Calculated properties

- ReO3 on 3C-SiC(110): r2SCAN with HSE06 band edges (remark: this method failed its lab check) n-SBH 0.86 eV, p-SBH 1.36 eV
- amorphous Y2Zn2O5 on 4H-SiC: r2SCAN with hybrid band edges (remark: a learned potential made the glass; this method failed a lab check: barrier for electrons) band offset CBM(Y₂Zn₂O₅) − CBM(4H-SiC) -1.024 eV
- monolayer SnS2 on Ru(10-11): r2SCAN+rVV10 with HSE06 band edges (remark: the sheet didn't stay whole; this method failed a lab check: a barrier's change between two contacts, against spectra) n-SBH 0.897 eV, p-SBH 1.566 eV
- TiIr on 3C-SiC(110): r2SCAN with HSE06 band edges (remark: this method failed its lab check) n-SBH 1.17 eV, p-SBH 1.05 eV
- F_i at the CoSi₂(001)/Si₀.₅Ge₀.₅(001) interface, 1.62·10¹⁴ at./cm²: DFT-r2SCAN (remark: another sort of site lies lower; a lone dopant may differ; an idealized interface; this method failed its lab check) electron SBH 0.34 eV, p-type SBH 0.26 eV
- tetragonal YSi₂ (001) on hexagonal BeO (101̄0): r2SCAN+rVV10 with HSE06 band edges (remark: this method failed a lab check: a barrier's change between two metals on one substrate) n-SBH 4.84 eV, p-SBH 4.76 eV
- TiSi₂ (001) (Cmcm) on trigonal CaMg₂As₂ (101̄1): r2SCAN+rVV10 with HSE06 band edges (remark: this method failed a lab check: a barrier's change between two metals on one substrate) n-SBH 1.24 eV, p-SBH 0.60 eV
- hexagonal WN (101̄0) on orthorhombic Zn₂SnO₄ (010) [spinel (110)]: r2SCAN+rVV10 with HSE06 band edges (remark: this method failed a lab check: a barrier's change between two metals on one substrate) n-SBH 0.10 eV, p-SBH 2.72 eV
- β-Ta₂N (101̄0) on orthorhombic FeP₂ (010): r2SCAN+rVV10 with HSE06 band edges (remark: this method failed a lab check: a barrier's change between two metals on one substrate) n-SBH 0.296 eV, p-SBH 1.32 eV
- C2/c Pd5B2(100) on F-43m GaP(110): r2SCAN+rVV10 with HSE06 band edges (remark: this method failed a lab check: a barrier's change between two metals on one substrate) n-SBH 1.32 eV, p-SBH 0.894 eV
- WC-type MoP (101̄0) on cubic MgSe₂ (100): r2SCAN+rVV10 with HSE06 band edges (remark: this method failed a lab check: a barrier's change between two metals on one substrate) n-SBH 1.33 eV, p-SBH 1.33 eV
- hexagonal Ti₃Se₄ (101̄0) on monoclinic ScAl₃N₄ (010) [wurtzite (11-20)]: r2SCAN+rVV10 with HSE06 band edges (remark: this method failed a lab check: a barrier's change between two metals on one substrate) n-SBH 1.92 eV, p-SBH 3.12 eV